Calculated properties

According to r2SCAN+rVV10, Cs6AlSb3 (P21/m) (at 300 K) has a frequency at 50% cumulative lattice thermal conductivity of 19 cm⁻¹ and a frequency at 90% cumulative lattice thermal conductivity of 59 cm⁻¹.
According to r2SCAN, CsK2PuF6 (R3) has an enthalpy of formation of -3.4 eV/atom.